{"formula": "C22H14N2", "sg": "P2_1/c", "xc": "BEEF-vdW", "unit cell volume (76 atoms) [Å³]": 779.1}
{"formula": "Ge2SiC", "sg": "R3m", "xc": "MACE-MPA-0 (machine-learned potential)", "volume of the conventional unit cell (hexagonal axes) [Å³]": 194.6, "number of atoms in the cell": 12}
{"formula": "Cd3Mg3S5Se", "sg": "Pmm2", "xc": "RPBE", "cell volume [Å³]": 248.8, "number of atoms in the cell": 12}
{"formula": "YAl3I12", "sg": "R3c", "xc": "r2SCAN+rVV10", "volume of the unit cell (hexagonal axes) [Å³]": 3863, "number of atoms in the cell": 96}
{"formula": "cubic perovskite CsCaCl3", "xc": "revTPSS", "cell volume V (5 atoms) [Å³]": 160.5}
{"formula": "Rb5S2Cl", "sg": "P2_1/c", "xc": "r2SCAN+rVV10", "cell volume V (Z = 4) [Å³]": 1134}
{"formula": "AgZn2InS4", "sg": "Pmn2_1", "xc": "r2SCAN", "cell volume V [Å³]": 351.2, "number of formula units Z": 2}
{"formula": "BeAl6O10", "sg": "P21/c", "xc": "BEEF-vdW", "volume of the conventional unit cell [Å³]": 1219, "number of formula units Z": 8}
{"formula": "PrAs", "sg": "Fm-3m", "xc": "revTPSS", "cell volume (8 atoms) [Å³]": 220.7}
{"formula": "Mg10TlIn", "sg": "C2", "xc": "PET-MAD-S 1.6 (machine-learned potential)", "unit-cell volume (Z = 2) [Å³]": 544.5}
{"formula": "rock-salt PbSe", "sg": "Fm-3m", "xc": "r2SCAN+rVV10", "unit cell volume (Z = 4) [Å³]": 231.0}
{"formula": "HfZr3Ti3Al", "sg": "P3m1", "xc": "PET-OMAD-S (machine-learned potential)", "unit-cell volume [Å³]": 308.4, "number of formula units Z": 2}
{"formula": "Mg2Zn3S5", "sg": "Imm2", "xc": "r2SCAN", "volume of the conventional unit cell [Å³]": 414.3, "number of formula units Z": 2}
{"formula": "BaPr2Se3", "sg": "P-3m1", "xc": "r2SCAN+rVV10", "unit-cell volume (Z = 1) [Å³]": 177.4}
{"formula": "Mg3Hf2TiN6", "sg": "C2/m", "xc": "PBEsol", "cell volume V [Å³]": 255.8, "number of atoms in the cell": 24}
{"formula": "PdPtTeO6", "sg": "P-31c", "xc": "r2SCAN", "conventional cell volume [Å³]": 214.7, "number of formula units Z": 2}